First-principles data

[DFT (r2SCAN)] TaMnGa6 (P4/mmm): volume of the conventional unit cell (Z = 1) = 122.8 Å³
[DFT-PBEsol] Ni3Si (Fm-3m): unit-cell volume (16 atoms) = 167.3 Å³
[DFT-PBEsol] monoclinic FOSc (P21/c): unit cell volume (Z = 4) = 135.6 Å³
[PET-MAD-S 1.6 (machine-learned potential)] AlInPSb (P3m1): unit cell volume = 108.8 Å³, number of formula units Z = 1, volume per atom = 27.20 Å³
[DFT-PBE] CPb4Si3 (P3m1): conventional cell volume (Z = 1) = 224.0 Å³, volume per atom = 28.00 Å³
[r²SCAN+rVV10] Mo14O76PoV14 (R3): cell volume (hexagonal axes) = 4416 Å³, number of atoms in the cell = 315
[PBEsol+D3(BJ)] antifluorite K2S: volume of the unit cell (12 atoms) = 375.5 Å³, volume per atom = 31.29 Å³
[EAM (force field)] mu-phase Ni7Ta6: unit cell volume (hexagonal axes, 39 atoms) = 532.1 Å³
[vdW-DF3-opt1] SnSiO4 (P2221): cell volume V = 201.0 Å³, number of formula units Z = 2
[DFT-PBEsol] Al4AsGaSb4 (Imm2): volume of the unit cell = 555.1 Å³, number of formula units Z = 2, volume per atom = 27.75 Å³
[r²SCAN+rVV10] C26H34N2O4 (P-1): volume of the conventional unit cell (Z = 1) = 539.9 Å³, volume per atom = 8.180 Å³
[DFT (r2SCAN)] BaP2Pd2 (P4/mmm): volume of the unit cell (5 atoms) = 104.8 Å³, volume per atom = 20.95 Å³
[mBEEF] RuV3 (Cmcm): unit cell volume = 209.6 Å³, number of atoms in the cell = 16, volume per atom = 13.10 Å³
[DFT (r2SCAN)] CdGaInTe4 (I-4): cell volume (Z = 2) = 489.4 Å³
[PBE+U] Co3MgO8Zn4 (P3m1): unit cell volume = 197.1 Å³, number of atoms in the cell = 16
[r²SCAN+rVV10] Se2W (P-6m2): volume of the conventional unit cell = 67.65 Å³, number of atoms in the cell = 3, volume per atom = 22.55 Å³
[PET-OMat-S (machine-learned potential)] Co3GaSe8V (R3m): cell volume (hexagonal axes) = 763.2 Å³, number of formula units Z = 3
[PET-OMAD-S (machine-learned potential)] B2 InPd: conventional cell volume = 34.26 Å³, number of atoms in the cell = 2, volume per atom = 17.13 Å³
[DFT (r2SCAN)] Zr2InC MAX phase (P63/mmc): cell volume (8 atoms) = 147.3 Å³
[PBE+D3(BJ)] Li2OS (P63mc): unit cell volume (8 atoms) = 95.17 Å³
[DFT (r2SCAN)] C2NbZr2 (C2/c): unit-cell volume (Z = 4) = 298.1 Å³
[DFT-PBEsol] O12Pb2Y5 (C2/m): unit cell volume (Z = 2) = 532.7 Å³, volume per atom = 14.02 Å³
[r²SCAN+rVV10] C5H10N2O5 (C2/c): unit cell volume (Z = 4) = 739.2 Å³, volume per atom = 8.400 Å³
[SevenNet-0 (machine-learned potential)] ordered NaLiSe0.5Te0.5 (P4mm): unit cell volume (6 atoms) = 136.7 Å³, volume per atom = 22.78 Å³